Calculated properties

| crystal | symmetry | system | theory | result |
|---|---|---|---|---|
| TiSn | I4/mmm | - | PBEsol | resistivity times mean free path, ρλ (in the basal plane) 9.081 10⁻¹⁶ Ω m²; resistivity times mean free path, ρλ (along c) 44.50 10⁻¹⁶ Ω m² |
| face-centered cubic gold | - | +3% biaxial strain in the (111) plane, other dimensions held | LDA | resistivity times mean free path, ρλ (in the basal plane) 8.637 10⁻¹⁶ Ω m²; resistivity times mean free path, ρλ (along c) 8.531 10⁻¹⁶ Ω m²; energy relative to the unstrained cell 32.00 meV/atom; mean in-plane stress, positive in tension 9.684 GPa |
| trigonal Ti3MoAl2 | P-3m1 | - | PBEsol | resistivity times mean free path, ρλ (in the basal plane) 38.77 10⁻¹⁶ Ω m²; resistivity times mean free path, ρλ (along c) 44.09 10⁻¹⁶ Ω m²; Poisson's ratio (Hill average) 0.294; longitudinal speed of sound in a polycrystal 6.795 km/s; transverse speed of sound in a polycrystal 3.671 km/s; elastic Debye temperature 487.9 K |
| hexagonal titanium monosulfide (TiS) | P6_3/mmc | - | r²SCAN | resistivity times mean free path, ρλ (in the basal plane) 14.73 10⁻¹⁶ Ω m²; resistivity times mean free path, ρλ (along c) 14.69 10⁻¹⁶ Ω m² |
| rhombohedral TiTaAgC | R3m | - | r²SCAN+rVV10 | resistivity times mean free path, ρλ (in the basal plane) 37.03 10⁻¹⁶ Ω m²; resistivity times mean free path, ρλ (along c) 54.31 10⁻¹⁶ Ω m² |
| tetragonal YGeTe | P4/nmm | - | PBEsol | resistivity times mean free path, ρλ (in the basal plane) 11.40 10⁻¹⁶ Ω m²; resistivity times mean free path, ρλ (along c) 24.12 10⁻¹⁶ Ω m²; Poisson's ratio (Hill average) 0.244; longitudinal speed of sound in a polycrystal 4.289 km/s; transverse speed of sound in a polycrystal 2.497 km/s; elastic Debye temperature 284.9 K |
| HfMgAl2 | P4/mmm | on the lattice of HfZnAl2 | r²SCAN | resistivity times mean free path, ρλ (in the basal plane) 15.19 10⁻¹⁶ Ω m²; resistivity times mean free path, ρλ (along c) 15.24 10⁻¹⁶ Ω m² |
| trigonal RhCu2 | P-3m1 | - | r²SCAN | resistivity times mean free path, ρλ (in the basal plane) 6.655 10⁻¹⁶ Ω m²; resistivity times mean free path, ρλ (along c) 7.977 10⁻¹⁶ Ω m² |
| tetragonal NbAuAl | I4mm | - | r²SCAN | resistivity times mean free path, ρλ (in the basal plane) 10.40 10⁻¹⁶ Ω m²; resistivity times mean free path, ρλ (along c) 26.67 10⁻¹⁶ Ω m² |
| RuCd2 | P4/mmm | - | PBEsol | resistivity times mean free path, ρλ (in the basal plane) 11.71 10⁻¹⁶ Ω m²; resistivity times mean free path, ρλ (along c) 15.13 10⁻¹⁶ Ω m²; Poisson's ratio (Hill average) 0.320; longitudinal speed of sound in a polycrystal 4.295 km/s; transverse speed of sound in a polycrystal 2.212 km/s; elastic Debye temperature 268.9 K |
| Ca2Pd | I4/mcm | - | PBEsol | resistivity times mean free path, ρλ (in the basal plane) 24.46 10⁻¹⁶ Ω m²; resistivity times mean free path, ρλ (along c) 16.11 10⁻¹⁶ Ω m²; Poisson's ratio (Hill average) 0.300; longitudinal speed of sound in a polycrystal 4.163 km/s; transverse speed of sound in a polycrystal 2.227 km/s; elastic Debye temperature 249.0 K |
| tetragonal Lu2SiSe | P4/mmm | - | r²SCAN | resistivity times mean free path, ρλ (in the basal plane) 35.60 10⁻¹⁶ Ω m²; resistivity times mean free path, ρλ (along c) 38.39 10⁻¹⁶ Ω m² |
| tetragonal MgRh2Al | P4/mmm | - | r²SCAN | resistivity times mean free path, ρλ (in the basal plane) 11.24 10⁻¹⁶ Ω m²; resistivity times mean free path, ρλ (along c) 12.44 10⁻¹⁶ Ω m² |
| ZrNb2CN2 | I4mm | - | PBEsol | resistivity times mean free path, ρλ (in the basal plane) 5.583 10⁻¹⁶ Ω m²; resistivity times mean free path, ρλ (along c) 62.76 10⁻¹⁶ Ω m²; Poisson's ratio (Hill average) 0.264; longitudinal speed of sound in a polycrystal 8.036 km/s; transverse speed of sound in a polycrystal 4.548 km/s; elastic Debye temperature 673.6 K |